* SnAg2BaSe3S [P1, triclinic]: HSE06 + spin-orbit coupling conductivity-to-relaxation-time ratio (undoped, most conductive direction, 600 K) 0.00023 ×10¹⁸ per Ω m s, conductivity-to-relaxation-time ratio (undoped, most conductive direction, 900 K) 0.010 ×10¹⁸ per Ω m s, σ/τ (no doping, second principal direction, T = 600 K) 0.00019 ×10¹⁸ per Ω m s, σ/τ (no doping, second principal direction, T = 900 K) 0.0082 ×10¹⁸ per Ω m s, smallest principal value of intrinsic σ/τ at 600 K 0.00011 ×10¹⁸ per Ω m s, smallest principal value of intrinsic σ/τ at 900 K 0.0046 ×10¹⁸ per Ω m s
* AlSr3As3 [Cmce, orthorhombic]: r²SCAN + spin-orbit coupling (remark: The undoped crystal's own electrons and holes change the coefficient by 10 μV/K or more up to 10¹⁸ per cm³ at 900 K, and the second set's often at heavier doping and lower temperature too. Those values hang on the gap, and on giving electrons and holes the same relaxation time. r2SCAN usually makes a gap too narrow. HSE06 gives these bands a gap of 1.52 eV) electrical conductivity per relaxation time σ/τ of the undoped material at 600 K 2.3e-05 ×10¹⁸ per Ω m s, electrical conductivity per relaxation time σ/τ of the undoped material at 900 K 0.0026 ×10¹⁸ per Ω m s
* AgYOTe [P4/nmm, tetragonal]: HSE06 + spin-orbit coupling undoped electrical conductivity over relaxation time along the a axis at 900 K 5.3e-05 ×10¹⁸ per Ω m s, intrinsic electrical conductivity in the c direction divided by the relaxation time at 900 K 3.1e-05 ×10¹⁸ per Ω m s
* AuAsS [Pca21]: r²SCAN + spin-orbit coupling (remark: The undoped crystal's own electrons and holes change the coefficient by 10 μV/K or more up to 10¹⁸ per cm³ at 600 K and up to 10¹⁹ at 900 K, and the second set's often at heavier doping and lower temperature too. Those values hang on the gap, and on giving electrons and holes the same relaxation time. r2SCAN usually makes a gap too narrow. HSE06 gives these bands a gap of 0.84 eV) undoped electrical conductivity over relaxation time along the a axis at room temperature 0.00012 ×10¹⁸ per Ω m s, undoped electrical conductivity over relaxation time along the a axis at 600 K 0.056 ×10¹⁸ per Ω m s, undoped electrical conductivity over relaxation time along the a axis at 900 K 0.56 ×10¹⁸ per Ω m s, σbb/τ at zero doping and T = 300 K 7.6e-05 ×10¹⁸ per Ω m s, σbb/τ at zero doping and T = 600 K 0.039 ×10¹⁸ per Ω m s, σbb/τ at zero doping and T = 900 K 0.41 ×10¹⁸ per Ω m s
* ThGeS [I4/mmm, tetragonal]: HSE06 + spin-orbit coupling electrical conductivity per relaxation time σ/τ of the undoped material at room temperature 420 ×10¹⁸ per Ω m s, electrical conductivity per relaxation time σ/τ of the undoped material at 600 K 400 ×10¹⁸ per Ω m s, electrical conductivity per relaxation time σ/τ of the undoped material at 900 K 380 ×10¹⁸ per Ω m s
* BaSe2 [C2/c, monoclinic]: HSE06 + spin-orbit coupling electrical conductivity per relaxation time σ/τ of the undoped material at 900 K 0.0020 ×10¹⁸ per Ω m s
* Zn2Sr2O2TeS [P3m1, trigonal]: HSE06 + spin-orbit coupling electrical conductivity per relaxation time σ/τ of the undoped material at 900 K 0.0014 ×10¹⁸ per Ω m s
* In4IrSr [Pmma, orthorhombic]: r²SCAN + spin-orbit coupling (remark: The undoped crystal's own electrons and holes change the coefficient by 10 μV/K or more up to 10²¹ per cm³ at 300 K, up to 10²¹ at 600 K and up to 10²¹ at 900 K, and the second set's often at heavier doping and lower temperature too. Those values hang on the overlap, and on giving electrons and holes the same relaxation time. HSE06 gives these bands no gap) undoped electrical conductivity over relaxation time along the a axis at room temperature 130 ×10¹⁸ per Ω m s, undoped electrical conductivity over relaxation time along the a axis at 600 K 130 ×10¹⁸ per Ω m s, undoped electrical conductivity over relaxation time along the a axis at 900 K 140 ×10¹⁸ per Ω m s, σbb/τ at zero doping and T = 300 K 320 ×10¹⁸ per Ω m s, σbb/τ at zero doping and T = 600 K 320 ×10¹⁸ per Ω m s, σbb/τ at zero doping and T = 900 K 320 ×10¹⁸ per Ω m s
* SbAsS3 [Pnma, orthorhombic]: HSE06 + spin-orbit coupling undoped electrical conductivity over relaxation time along the a axis at 900 K 6e-05 ×10¹⁸ per Ω m s, σbb/τ at zero doping and T = 900 K 0.00023 ×10¹⁸ per Ω m s, intrinsic electrical conductivity in the c direction divided by the relaxation time at 900 K 5.2e-05 ×10¹⁸ per Ω m s
* NbNiB2 [Pnma]: r²SCAN + spin-orbit coupling (remark: The undoped crystal's own electrons and holes change the coefficient by 10 μV/K or more up to 10²¹ per cm³ at 300 K, up to 10²¹ at 600 K and up to 10²¹ at 900 K, and the second set's often at heavier doping and lower temperature too. Those values, of which some even have their sign reversed, hang on the overlap, and on giving electrons and holes the same relaxation time. r2SCAN can close a real gap) intrinsic electrical conductivity in the c direction divided by the relaxation time at room temperature 77 ×10¹⁸ per Ω m s, intrinsic electrical conductivity in the c direction divided by the relaxation time at 600 K 86 ×10¹⁸ per Ω m s, intrinsic electrical conductivity in the c direction divided by the relaxation time at 900 K 97 ×10¹⁸ per Ω m s
* SnCuLa [P6_3/mmc, hexagonal]: HSE06 + spin-orbit coupling electrical conductivity per relaxation time σ/τ of the undoped material at room temperature 110 ×10¹⁸ per Ω m s, electrical conductivity per relaxation time σ/τ of the undoped material at 600 K 110 ×10¹⁸ per Ω m s, electrical conductivity per relaxation time σ/τ of the undoped material at 900 K 110 ×10¹⁸ per Ω m s
* Sb2TeS2 [R3m, rhombohedral]: r²SCAN + spin-orbit coupling (remark: The undoped crystal's own electrons and holes change the coefficient by 10 μV/K or more up to 10¹⁸ per cm³ at 600 K and up to 10¹⁹ at 900 K, and the second set's often at heavier doping and lower temperature too. Those values hang on the gap, and on giving electrons and holes the same relaxation time. r2SCAN usually makes a gap too narrow. HSE06 gives these bands a gap of 0.70 eV) undoped electrical conductivity over relaxation time along the a axis at room temperature 0.00017 ×10¹⁸ per Ω m s, undoped electrical conductivity over relaxation time along the a axis at 600 K 0.067 ×10¹⁸ per Ω m s, undoped electrical conductivity over relaxation time along the a axis at 900 K 0.65 ×10¹⁸ per Ω m s, intrinsic electrical conductivity in the c direction divided by the relaxation time at room temperature 0.00012 ×10¹⁸ per Ω m s, intrinsic electrical conductivity in the c direction divided by the relaxation time at 600 K 0.040 ×10¹⁸ per Ω m s, intrinsic electrical conductivity in the c direction divided by the relaxation time at 900 K 0.34 ×10¹⁸ per Ω m s
* AgBiSeS [P63mc]: r²SCAN + spin-orbit coupling (remark: The undoped crystal's own electrons and holes change the coefficient by 10 μV/K or more up to 10¹⁹ per cm³ at 600 K and up to 10²⁰ at 900 K, and the second set's often at heavier doping and lower temperature too. Those values, of which some even have their sign reversed, hang on the gap, and on giving electrons and holes the same relaxation time. r2SCAN usually makes a gap too narrow. HSE06 gives these bands a gap of 0.85 eV) electrical conductivity per relaxation time σ/τ of the undoped material at 600 K 0.046 ×10¹⁸ per Ω m s, electrical conductivity per relaxation time σ/τ of the undoped material at 900 K 0.52 ×10¹⁸ per Ω m s
* InDy3C [Pm-3m, cubic]: r²SCAN + spin-orbit coupling (remark: The undoped crystal's own electrons and holes change the coefficient by 10 μV/K or more up to 10²⁰ per cm³ at 300 K, up to 10²⁰ at 600 K and up to 10²¹ at 900 K, and the second set's often at heavier doping and lower temperature too. Those values, of which some even have their sign reversed, hang on the overlap, and on giving electrons and holes the same relaxation time. r2SCAN can close a real gap. In the DFT code and without spin-orbit coupling, HSE06 gives these bands no gap) electrical conductivity per relaxation time σ/τ of the undoped material at room temperature 8.8 ×10¹⁸ per Ω m s, electrical conductivity per relaxation time σ/τ of the undoped material at 600 K 13 ×10¹⁸ per Ω m s, electrical conductivity per relaxation time σ/τ of the undoped material at 900 K 19 ×10¹⁸ per Ω m s
* SnZnCu2SeS3 [P1, triclinic]: r²SCAN + spin-orbit coupling (remark: The undoped crystal's own electrons and holes change the coefficient by 10 μV/K or more up to 10¹⁹ per cm³ at 600 K and up to 10¹⁹ at 900 K, and the second set's often at heavier doping and lower temperature too. Those values, of which some even have their sign reversed, hang on the gap, and on giving electrons and holes the same relaxation time. r2SCAN usually makes a gap too narrow. HSE06 gives these bands a gap of 1.16 eV) conductivity-to-relaxation-time ratio (undoped, most conductive direction, 300 K) 0.0011 ×10¹⁸ per Ω m s, conductivity-to-relaxation-time ratio (undoped, most conductive direction, 600 K) 0.12 ×10¹⁸ per Ω m s, conductivity-to-relaxation-time ratio (undoped, most conductive direction, 900 K) 0.70 ×10¹⁸ per Ω m s, σ/τ (no doping, second principal direction, T = 300 K) 0.00091 ×10¹⁸ per Ω m s, σ/τ (no doping, second principal direction, T = 600 K) 0.11 ×10¹⁸ per Ω m s, σ/τ (no doping, second principal direction, T = 900 K) 0.64 ×10¹⁸ per Ω m s
* CdHg2Te2S [Cmc2_1, orthorhombic]: HSE06 + spin-orbit coupling electrical conductivity per relaxation time σ/τ of the undoped material at room temperature 0.00012 ×10¹⁸ per Ω m s, electrical conductivity per relaxation time σ/τ of the undoped material at 600 K 0.033 ×10¹⁸ per Ω m s, electrical conductivity per relaxation time σ/τ of the undoped material at 900 K 0.27 ×10¹⁸ per Ω m s